r2SCAN with HSE06 band edges predicts that a S vacancy in stannite Cu2ZnSnS4 (in the growth regime where the defect forms most readily) has a formation energy with Fermi level at valence band top (charge 0) of 1.18 eV and a formation energy with Fermi level at valence band top (charge -1) of 2.94 eV. r2SCAN with HSE06 band edges predicts that a substitutional Li impurity at the Sr site in Sr2PO3N [Pnma] (Wyckoff 4c, x = 0.16, y = 0.25, z = 0.58, in the chemical potential limit that most favors the defect) (remark: further charges may be stable) has a formation energy with Fermi level at valence band top (charge 0) of 2.46 eV and a formation energy with Fermi level at valence band top (charge -1) of 3.74 eV. r2SCAN+rVV10 with HSE06 band edges predicts that Al on Ga's site in GaAlSb2 [R3m] (in the growth that favours it most) has a formation energy with Fermi level at valence band top (charge 0) of 0.03 eV. r2SCAN with HSE06 band edges predicts that Ag on In's site in delafossite AgInO2 [R-3m] (in equilibrium with the phases into which the crystal would decompose) has a formation energy with Fermi level at valence band top (charge +2) of 0.70 eV, a formation energy with Fermi level at valence band top (charge +1) of 0.78 eV, a formation energy with Fermi level at valence band top (charge 0) of 1.26 eV, a formation energy with Fermi level at valence band top (charge -1) of 2.60 eV and a formation energy with Fermi level at valence band top (charge -2) of 4.77 eV. r2SCAN with HSE06 band edges predicts that antisite Se on the Zn sublattice in Zn3BeSe4 [P-43m] (in the growth regime where the defect forms most readily) (remark: further charges may be stable) has a formation energy with Fermi level at valence band top (charge +2) of 0.93 eV, a formation energy with Fermi level at valence band top (charge +1) of 1.19 eV, a formation energy with Fermi level at valence band top (charge 0) of 1.88 eV, a formation energy with Fermi level at valence band top (charge -1) of 3.82 eV, a formation energy with Fermi level at valence band top (charge -2) of 5.66 eV and a formation energy with Fermi level at valence band top (charge -3) of 9.30 eV. r2SCAN with HSE06 band edges predicts that antisite Zn on the Pt sublattice in Sr3ZnPtO6 [R-3c] (in the growth regime where the defect forms most readily) (remark: further charges may be stable) has a formation energy with Fermi level at valence band top (charge -1) of 2.81 eV and a formation energy with Fermi level at valence band top (charge -2) of 4.13 eV. r2SCAN with HSE06 band edges gives Sb on Sn's site in SrZnSn(PO4)2 [P-1] (in the growth that favours it most) (remark: further charges may be stable) a formation energy with Fermi level at valence band top (charge +1) of -0.91 eV, a formation energy with Fermi level at valence band top (charge 0) of 2.05 eV and a formation energy with Fermi level at valence band top (charge -1) of 4.75 eV. r2SCAN with HSE06 band edges gives an O vacancy in SrTiO3 [R-3c] (in the growth regime where the defect forms most readily) (remark: further charges may be stable; By its imaginary polar vibration the perfect crystal would distort at 0 K, and these numbers are for the undistorted form) a formation energy with Fermi level at valence band top (charge +2) of -6.46 eV, a formation energy with Fermi level at valence band top (charge +1) of -3.06 eV and a formation energy with Fermi level at valence band top (charge 0) of 0.34 eV. r2SCAN with HSE06 band edges predicts that Se on P's site in Ga5P3Se3 [Pmm2] (site 2g at 0 0.17 0.25, in the growth that favours it most) (remark: further charges may be stable) has a formation energy with Fermi level at valence band top (charge +1) of -0.01 eV. r2SCAN with HSE06 band edges predicts that a Si vacancy in Cd2GeSiP4 [I-4] (in the growth regime where the defect forms most readily) has a formation energy with Fermi level at valence band top (charge +3) of 1.67 eV, a formation energy with Fermi level at valence band top (charge +2) of 1.02 eV, a formation energy with Fermi level at valence band top (charge +1) of 1.31 eV, a formation energy with Fermi level at valence band top (charge 0) of 1.75 eV, a formation energy with Fermi level at valence band top (charge -1) of 3.32 eV and a formation energy with Fermi level at valence band top (charge -2) of 4.94 eV. r2SCAN with HSE06 band edges gives the O self-interstitial in CaGaO(BO3) [Ccc2] (in the growth regime where the defect forms most readily) a formation energy with Fermi level at valence band top (charge +1) of 1.11 eV, a formation energy with Fermi level at valence band top (charge 0) of 2.68 eV, a formation energy with Fermi level at valence band top (charge -1) of 5.65 eV and a formation energy with Fermi level at valence band top (charge -2) of 8.84 eV. r2SCAN with HSE06 band edges gives a substitutional Co impurity at the Zn site in double perovskite Ba2ZnMoO6 (in the growth regime where the defect forms most readily) (remark: further charges may be stable) a formation energy with Fermi level at valence band top (charge +3) of -5.24 eV, a formation energy with Fermi level at valence band top (charge +2) of -3.75 eV, a formation energy with Fermi level at valence band top (charge +1) of -2.05 eV and a formation energy with Fermi level at valence band top (charge -1) of 3.03 eV.